First-principles data

Calculations on Ca₃BN₃ [P4/mmm, #123] with GGA-PBEsol yield a unit cell volume of 99.92 Å³ and a number of atoms in the cell of 7.
Calculations on GaRh₂YBC [Fmm2, #42] with HSE yield a volume of the unit cell of 346.3 Å³ and a number of formula units Z of 4.
With MACE-MPA-0 (machine-learned potential), we obtain for ordered MgSn₀.₂₅Si₀.₇₅N₂ [P3m1, #156] a unit-cell volume of 191.3 Å³ and a number of atoms in the cell of 16.
With r²SCAN, we obtain for ScMn6Ga6 [Imm2] a volume of the unit cell of 395.7 Å³ and a number of formula units Z of 2.
With r2SCAN+rVV10, we obtain for KUSe4 [C2/m] a volume of the unit cell of 693.6 Å³ and a number of atoms in the cell of 24.
Calculations on Li₂B₂Se₅ [C2/c, #15] with r²SCAN yield a volume of the conventional unit cell of 669.6 Å³, a number of atoms in the cell of 36 and a volume per atom of 18.60 Å³.
With r²SCAN, we obtain for Mo₂WTa [Immm, #71] a unit cell volume of 129.7 Å³ and a number of formula units Z of 2.
With r²SCAN, we obtain for BeAu [P2₁3, #198] a unit cell volume (8 atoms) of 103.0 Å³.
Calculations on VF3 [P6/mmm] with r2SCAN+U yield a unit cell volume of 188.0 Å³, a number of atoms in the cell of 12 and a volume per atom of 15.67 Å³.
With GGA-PBE, we obtain for Heusler PbPd₂U a unit-cell volume of 334.2 Å³, a number of atoms in the cell of 16 and a volume per atom of 20.89 Å³.
Calculations on TcNa₂RbO₄ [I-4, #82] with r²SCAN yield a unit cell volume of 268.3 Å³ and a number of formula units Z of 2.
Calculations on KAs₄O₆I [P6/mmm, #191] with GGA-PBEsol yield a cell volume (12 atoms) of 221.8 Å³.
Calculations on UCo2Ni2In [Imm2] with MACE-MPA-0 (machine-learned potential) yield a volume of the conventional unit cell (12 atoms) of 174.0 Å³.
Calculations on YNdSeS₂ [Pnma, #62] with HSE06+D3 yield a volume of the unit cell (20 atoms) of 448.4 Å³.
With r²SCAN, we obtain for CuPdLa₂Si₄ [Amm2, #38] a cell volume V (Z = 2) of 307.4 Å³.
With GGA-PBEsol, we obtain for Ag2GaBTe4 [I-4] a conventional cell volume of 425.6 Å³ and a number of formula units Z of 2.
Calculations on Rb₂CsSbCl₆ [R3, #146] with r2SCAN+rVV10 yield a volume of the unit cell (hexagonal axes) of 1102 Å³ and a number of atoms in the cell of 30.
Calculations on PdNi₆V [P4/mmm, #123] with r²SCAN yield a cell volume V of 90.08 Å³ and a number of atoms in the cell of 8.
With HSE, we obtain for ScIn₂LaO₆ [P1, #1] a volume of the conventional unit cell of 279.5 Å³, a number of formula units Z of 2 and a volume per atom of 13.97 Å³.
Calculations on HgMgS₂ [P3m1, #156] with r²SCAN yield a unit cell volume of 97.36 Å³ and a number of formula units Z of 1.
Calculations on AlHg₂RbTe₄ [I222, #23] with LDA yield a unit cell volume of 540.2 Å³ and a number of atoms in the cell of 16.
With r²SCAN, we obtain for HgPd₁₂Zr₃ [P4/mmm, #123] a volume of the conventional unit cell of 257.0 Å³ and a number of formula units Z of 1.
With PET-MAD-S 1.6 (machine-learned potential), we obtain for LaB2 [P6/mmm] a conventional cell volume (3 atoms) of 41.01 Å³.
Calculations on AlCo₈Ta₃ [R3m, #160] with GGA-PBE yield a unit cell volume (hexagonal axes) of 448.7 Å³, a number of formula units Z of 3 and a volume per atom of 12.46 Å³.